First-principles data

Calculations on BiSbTe3 (space group R3m) with HSE06+D3 yield a formation enthalpy of -0.19 eV per atom.

With DFT (r2SCAN), we obtain for Sr2Mg2Au (space group C2/c) an elastic stiffness C46 of 1.6 GPa.

With DFT (r2SCAN), we obtain for ScMg6Ag (space group P4/mmm) a Sc-site V_zz of 0.79 ×10²¹ V/m², a (V_xx − V_yy)/V_zz at the Sc site of 0.00, a size of the Sc NMR quadrupolar coupling C_Q of 4.19 MHz, a highest-frequency Sc NQR line of 0.897 MHz, an Ag-site V_zz of -1.49 ×10²¹ V/m² and a (V_xx − V_yy)/V_zz at the Ag site of 0.00.

With r2SCAN+rVV10, we obtain for Ba2GeTe5 (space group Cm) (at 300 K) an upper cut-off frequency enclosing 50% of the integrated spectral thermal conductivity κ(ω) for 100 nm grains of 24 cm⁻¹ and an upper cut-off frequency enclosing 90% of the integrated spectral thermal conductivity κ(ω) for 100 nm grains of 68 cm⁻¹.

Calculations on the neutral Se vacancy (site 2 of 3) in HgZn5S3Se3 (space group Pmm2) (24-atom supercell, elemental reference states) with PBEsol+D3 (remark: doubtful: it includes the strain energy of another functional's geometry) yield a defect formation energy of 3.52 eV.

With DFT (r2SCAN), we obtain for Cu2HgSiSe2S2 (space group Fmm2) a constant-volume specific heat capacity at 298 K of 0.316 J g⁻¹ K⁻¹.

With DFT (r2SCAN), we obtain for YCoNiB2 (space group I-4m2) a formation enthalpy of -0.51 eV per atom.

With PET-OMat-S (machine-learned potential), we obtain for NbRu (space group Pm-3m) (at the lattice parameters of VRu) a G_Hill of 57.50 GPa, a Hill-averaged Young's modulus of 165.7 GPa, an elastic constant C11 of 484.9 GPa, an elastic constant C12 of 454.6 GPa, an elastic constant C44 of 128.0 GPa and a ν (Hill average) of 0.441.

With DFT (r2SCAN), we obtain for Hg2Mo2O7 (space group P-1) a position of the strongest infrared absorption band of 534 cm⁻¹, a highest infrared intensity among the vibrational modes of 5208 km/mol, a sum of infrared (IR) band intensities of 14297 km/mol and a maximum polar-mode LO frequency ω_LO of 972 cm⁻¹.

Calculations on Zr2S3 (space group R-3) with DFT (r2SCAN) (remark: metallic, and in good metals electrons carry most of the heat) yield a bulk/shear modulus ratio of 1.61, a v_l of 5.78 km s⁻¹, a v_t of 3.37 km s⁻¹, a v_m of 3.73 km s⁻¹, a Θ_D of 402 K and a κ_min of 0.91 W/(m·K).

With HSEsol, we obtain for TiGe2O6 (space group P4_2/mnm) a formation enthalpy of -2.28 eV per atom.

With r2SCAN+rVV10, we obtain for ordered Zr0.5Ti1.5N2O (space group Cm) (remark: doubtful) an average electron effective mass of 0.79 m_e.